Computed values

Crystal; Functional; Result
hexagonal PdTe(0001) on a monoclinic InNbO4(010) substrate; r²SCAN+rVV10; shortest interfacial contact distance 2.84 angstrom
rhombohedral PtCoO2(0001) on a monoclinic V2O5(001) substrate; r²SCAN+rVV10; "shortest interfacial contact distance 1.92 angstrom; interface dipole potential -1.61 eV"
P-3m1 Sc2C(01-11) on I-42d AgInTe2(001); r²SCAN+rVV10; "shortest interfacial contact distance 2.28 angstrom; interface dipole potential -1.83 eV"
orthorhombic SrRuO3(010) on a tetragonal BaTiO3(100) substrate; r²SCAN+rVV10; "shortest interfacial contact distance 1.91 angstrom; interface dipole potential -2.89 eV"
cubic TbTe(100) on a tetragonal K2MgH4(001) substrate; r²SCAN+rVV10; "shortest interfacial contact distance 2.19 angstrom; interface dipole potential 2.41 eV"
trigonal SiO2(10-10) on a monoclinic Te2O5(001) substrate; r²SCAN+rVV10; shortest interfacial contact distance 1.62 angstrom
tetragonal MoSi2(001) on a TaN(11-20) (P-62m) substrate; r²SCAN+rVV10; shortest interfacial contact distance 1.75 angstrom
cubic SiC2N4(110) on a cubic GaAs(110) substrate; r²SCAN+rVV10; shortest interfacial contact distance 1.93 angstrom
tetragonal TiSb2(110) on a hexagonal MgMoN2(10-14) substrate; r²SCAN+rVV10; "shortest interfacial contact distance 1.96 angstrom; interface dipole potential 0.86 eV"
Im-3m K(110) on I41/amd ZrSiO4(100); r²SCAN+rVV10; "shortest interfacial contact distance 2.66 angstrom; interface dipole potential -1.11 eV"
Fm-3m YB12(111) on R-3 CrCl3(0001); r²SCAN+rVV10; shortest interfacial contact distance 3.16 angstrom
C2 Ni5Ge3(001) on Pmc21 InGaN2(010) [wurtzite (10-10)]; r²SCAN+rVV10; "shortest interfacial contact distance 1.85 angstrom; interface dipole potential 0.446 eV"
cubic C(110) on a cubic Cu2O(110) substrate; r²SCAN+rVV10; shortest interfacial contact distance 1.97 angstrom
Fm-3m BaTe(100) on Fd-3m Si(100), fit 3; r²SCAN+rVV10; "shortest interfacial contact distance 2.64 angstrom; interface dipole potential -1.61 eV"
hexagonal Zr2InN(0001) on an orthorhombic BiTaO4(010) substrate; r²SCAN+rVV10; "shortest interfacial contact distance 2.01 angstrom; interface dipole potential 1.75 eV"
cubic ScAl3(100) on an orthorhombic SrBi2Ta2O9(100) substrate; r²SCAN+rVV10; "shortest interfacial contact distance 1.79 angstrom; interface dipole potential 0.39 eV"